DFT results

1. KDyVCl6 (P-31c): r2SCAN+U+rVV10 mean Bader basin volume (K) 21.5 Å³, mean Bader basin volume (Dy) 15.1 Å³, mean Bader basin volume (V) 11.4 Å³, mean Bader basin volume (Cl) 33.6 Å³
2. SrCa2MgF8 (P2/m, monoclinic): r²SCAN mean Bader charge (Sr) 1.71 e, mean Bader charge (Ca) 1.69 e, mean Bader charge (Mg) 1.81 e, mean Bader charge (F) -0.86 e